Crystal, Symmetry, Theory, Result
SmCoGa5, P4/mmm, DFT (r2SCAN), unit cell volume (7 atoms) 121.6 Å³
K2Si2O5, Cc, r²SCANh, volume of the conventional unit cell (108 atoms) 1648 Å³
HfSiC2, R3m, optB88-vdW, "conventional cell volume (hexagonal axes, Z = 3) 157.4 Å³"
MoCSi, I4mm, DFT-PBEsol, unit-cell volume (6 atoms) 68.37 Å³
CsAuClF2, I4/mmm, r²SCAN+rVV10, cell volume V 491.2 Å³; number of atoms in the cell 20; volume per atom 24.56 Å³
SrBeSi5, Cmc2_1, DFT (r2SCAN), volume of the conventional unit cell (28 atoms) 529.2 Å³
Ba2Ga2O5, Imma, MACE-MPA-0 (machine-learned potential), cell volume 545.6 Å³; number of atoms in the cell 36
IrTeF, P3m1, rev-vdW-DF2, unit-cell volume (Z = 1) 55.93 Å³
H2NiO2, P-3m1, LDA+U, unit cell volume 35.50 Å³; number of atoms in the cell 5
Zr4Mo3, I4/mmm, PET-OMat-S (machine-learned potential), cell volume (Z = 2) 272.7 Å³; volume per atom 19.48 Å³
SrIr2P2, P3_121, DFT (r2SCAN), volume of the unit cell (Z = 3) 278.7 Å³
K4NiPdS4, C2/m, MACE-MPA-0+D3(BJ) (machine-learned potential), cell volume 457.5 Å³; number of atoms in the cell 20
CaF2, Fm-3m, r²SCAN0, volume of the conventional unit cell (12 atoms) 159.1 Å³
VAu, Cmmm, DFT (LDA), unit cell volume (8 atoms) 117.4 Å³
AgCr2S4, Fd-3m, DFT (r2SCAN), unit cell volume (56 atoms) 1043 Å³; volume per atom 18.63 Å³
Ba2Tl2O5, Ima2, N12, cell volume (Z = 4) 649.6 Å³